With r2SCAN+U, we obtain for CaCo(PO₄)₂ (C2/m, monoclinic) a Ca 3d partial density of states at the Fermi level per eV per Ca atom of 0.022, a Co 3d partial density of states at the Fermi level per eV per Co atom of 0.24, a P 3p partial density of states at the Fermi level per eV per P atom of 0.006 and an O 2p partial density of states at the Fermi level per eV per O atom of 0.34.

With DFT (r2SCAN), we obtain for SrScIn₄O₈ (R3m, rhombohedral) a Sr 4d partial density of states at the Fermi level per eV per Sr atom of 0.053, a Sc 3d partial density of states at the Fermi level per eV per Sc atom of 0.042, an In 5s partial density of states at the Fermi level per eV per In atom of 0.16, an In 5p partial density of states at the Fermi level per eV per In atom of 0.053 and an O 2p partial density of states at the Fermi level per eV per O atom of 0.068.

With DFT (r2SCAN), we obtain for VWIr₂ (Cmmm, orthorhombic) a V 3d partial density of states at the Fermi level per eV per V atom of 1.14, a W 5d partial density of states at the Fermi level per eV per W atom of 0.63 and an Ir 5d partial density of states at the Fermi level per eV per Ir atom of 0.44.

With DFT (r2SCAN), we obtain for BaRhIn (Pnma) a Ba 5d partial density of states at the Fermi level per eV per Ba atom of 0.40, a Rh 4d partial density of states at the Fermi level per eV per Rh atom of 0.45, an In 5s partial density of states at the Fermi level per eV per In atom of 0.054 and an In 5p partial density of states at the Fermi level per eV per In atom of 0.46.

Calculations on Ta5Mo4Zn (P4/mmm) with DFT (r2SCAN) yield a Ta 5d partial density of states at the Fermi level per eV per Ta atom of 0.48, a Mo 4d partial density of states at the Fermi level per eV per Mo atom of 0.64 and a Zn 3d partial density of states at the Fermi level per eV per Zn atom of 0.022.

With DFT (r2SCAN), we obtain for Sr₃AgIn (Cmcm, orthorhombic) a Sr 4d partial density of states at the Fermi level per eV per Sr atom of 0.66, an Ag 4d partial density of states at the Fermi level per eV per Ag atom of 0.058, an In 5s partial density of states at the Fermi level per eV per In atom of 0.016 and an In 5p partial density of states at the Fermi level per eV per In atom of 1.10.

With DFT (r2SCAN), we obtain for Y₂Ag₂Al₃ (Cmcm, orthorhombic) an Y 4d partial density of states at the Fermi level per eV per Y atom of 0.97, an Ag 4d partial density of states at the Fermi level per eV per Ag atom of 0.11 and an Al 3p partial density of states at the Fermi level per eV per Al atom of 0.59.

With DFT (r2SCAN), we obtain for La₇Pt₅In₆Ge₃ (P-6, hexagonal) a Ge 4p partial density of states at the Fermi level per eV per Ge atom of 0.19.

With DFT (r2SCAN), we obtain for ScHf₂In₃ (P4/mmm, tetragonal) a Sc 3d partial density of states at the Fermi level per eV per Sc atom of 0.73, a Hf 5d partial density of states at the Fermi level per eV per Hf atom of 0.79, an In 5s partial density of states at the Fermi level per eV per In atom of 0.018 and an In 5p partial density of states at the Fermi level per eV per In atom of 0.17.

With DFT (r2SCAN), we obtain for Y2Ru2Zn (C2/c) an Y 4d partial density of states at the Fermi level per eV per Y atom of 0.46, a Ru 4d partial density of states at the Fermi level per eV per Ru atom of 0.77 and a Zn 3d partial density of states at the Fermi level per eV per Zn atom of 0.019.

Calculations on NbNi12Ga3 (P4/mmm) with DFT (r2SCAN) yield a Nb 4d partial density of states at the Fermi level per eV per Nb atom of 0.22, a Ni 3d partial density of states at the Fermi level per eV per Ni atom of 0.57, a Ga 4s partial density of states at the Fermi level per eV per Ga atom of 0.054 and a Ga 4p partial density of states at the Fermi level per eV per Ga atom of 0.097.

With r2SCAN+rVV10, we obtain for GdSiI (P-3m1, trigonal) a Gd 5d partial density of states at the Fermi level per eV per Gd atom of 0.37, a Gd 4f partial density of states at the Fermi level per eV per Gd atom of 0.052, a Si 3p partial density of states at the Fermi level per eV per Si atom of 0.20 and an I 5p partial density of states at the Fermi level per eV per I atom of 0.057.